First-principles data

AuPt in R-3m, no. 166 by PBE → average volume per atom 16.8 A^3/atom
ZnP2O6 in P21 by r2SCAN → magnetization M 0.00 μB/atom
BaNiB2O6 in R-3, no. 148 by r2SCAN+U → magnetization M 0.00 μB/atom
GaAl2As3 in I-4m2 by GFN1-xTB (tight binding) → average volume per atom 22.4 A^3/atom
AgKPO4 in Pccm, no. 49 by r2SCAN → largest local moment 0.38 μ_B, magnetic polarization J 0.00 T, E(lowest non-FM order) − E(FM) -59 meV per magnetic atom
Ir5TaBaB2 in I4/mmm, no. 139 by PBE → D_calc 14.40 g/cm³, energy relative to competing phases 14 meV atom⁻¹, cohesive energy Ec 7.15 eV per atom, D(EF) 0.34 per eV per atom
Ga-doped Si (10^19.6 cm⁻³) grown at 1200 °C by VASP (PBEsol with hybrid band edges) (remark: in holes, at the solubility limit) → log₁₀(doping limit/cm⁻³) 20.04
Pb2SnLa in P4/mmm, no. 123 by PBEsol → average volume per atom 28.2 A^3/atom
ZrNbN in P3m1 by MACE-MPA-0 (machine-learned potential) → average volume per atom 14.8 A^3/atom
V3BC in Cmcm, no. 63 by r2SCAN → D_calc 5.80 g/cm³, cohesive energy Ec 6.23 eV per atom, D(EF) 0.32 per eV per atom
KInTe2 in I4/mcm, on the lattice of TlInTe2 by PBE0@PBE → theoretical E_gap 2.20 eV
NbIBr3 in Cm by r2SCAN+rVV10 → D_calc 4.96 g/cm³, energy relative to competing phases 31 meV atom⁻¹, cohesive energy Ec 3.45 eV per atom
cubic BaZrO3 in Pm-3m by HSE06 → magnetization M 0.00 μB/atom
NiC2N2 in Fmm2, no. 42 by r2SCAN → D_calc 2.26 g/cm³, energy relative to competing phases 299 meV atom⁻¹, cohesive energy Ec 5.60 eV per atom [observed: NiC2N2 (tetragonal): density = 2.393 g/cm³]
BaFe2OSe2 in Pmmn by r2SCAN+rVV10 → magnetization M 0.00 μB/atom
CuZnGe in F-43m by PBEsol → average volume per atom 15.4 A^3/atom
CrNiF6 in Fm-3m, no. 225 by r2SCAN → largest local moment 1.69 μ_B, magnetic polarization J 0.43 T, E(lowest non-FM order) − E(FM) 31 meV per magnetic atom
MoRuSi in F-43m by r2SCAN → average volume per atom 16.1 A^3/atom
Ge3Si2Te5 in Cm, no. 8 by r2SCAN → D_calc 5.63 g/cm³, cohesive energy Ec 3.14 eV per atom
ZrMg2Br6 in P3m1, no. 156 by r2SCAN → ΔEf -1.62 eV per atom
hexagonal close-packed La by PBEsol → incompressibility 26 GPa [observed: La (dhcp, P63/mmc): bulk modulus = 24.3 GPa]
GaNaI2 in Cmcm, no. 63 by r2SCAN+rVV10 (remark: without LO-TO splitting) → highest phonon wavenumber at q = 0 (without LO–TO splitting) 166 cm-1
CaGe in Cmcm, no. 63, with the lattice vectors of CaSi by PBE → density of electronic states g(E) within roughly 0.2 eV on either side of the Fermi level 0.432 states/eV per atom, mean Fermi speed 4.159 10⁵ m/s
Ir2CsSb2 (0 0 1) in I4/mmm, no. 139 by r2SCAN → specific surface energy 0.28 J m-2